First-principles data

formula	space group	system	lab value	functional	calculated minimum direct band gap [eV]
ordered GaP0.2As0.8	Imm2	+3% (001) biaxial strain	GaP0.2As0.8 (alloy, F-43m): band gap = 1.67 eV (polycrystal, 1e+17 carriers per cm³, 300 K, direct, electroreflectance)	r2SCAN+rVV10	0.715
Pb7STe6	C2/m	-0.5% biaxial strain in the (001) plane	-	DFT-HSE06	1.047